Calculated properties

| Formula | Symmetry | Theory | Result |
|---|---|---|---|
| Ge2STe | Cm | PBE | unit cell volume 198.4 Å³; number of formula units Z 2 |
| VWCN | R3m | PW91 | conventional cell volume (hexagonal axes) 119.4 Å³; number of atoms in the cell 12 |
| tin tungsten molybdenum sulfide Sn2WMoS8 | P3m1 | optB88-vdW | unit cell volume 247.6 Å³; number of formula units Z 1 |
| NbPdNO | P4/nmm | BEEF-vdW | volume of the unit cell (8 atoms) 89.44 Å³ |
| Co-Cu-Al compound CoCuAl2 | P4/mmm | PBEsol | unit-cell volume 48.01 Å³; number of formula units Z 1; volume per atom 12.00 Å³ |
| strontium copper oxide Sr2CuO4 | I4/mmm | SevenNet-0 (machine-learned potential) | volume of the conventional unit cell 189.8 Å³; number of atoms in the cell 14 |
| praseodymium rhodium phosphide PrRh2P2 | P4/nmm | r2SCAN | volume of the conventional unit cell (Z = 2) 166.6 Å³; volume per atom 16.66 Å³ |
| indium tantalum selenide InTaSe2 | P-6m2 | r²SCAN+rVV10 | conventional cell volume 93.40 Å³; number of formula units Z 1 |
| lutetium platinum cadmium antimonide LuPt2CdSb2 | P-4m2 | r2SCAN | unit cell volume (6 atoms) 135.4 Å³ |
| Mn-Co-Al compound MnCoAl2 | P4/mmm | r2SCAN | conventional cell volume (Z = 1) 49.48 Å³ |
| Pt2SSeTe2 | R3m | rVV10 | conventional cell volume (hexagonal axes, 18 atoms) 427.1 Å³ |
| SrMn2SbBi | P3m1 | LDA | volume of the conventional unit cell (5 atoms) 126.1 Å³ |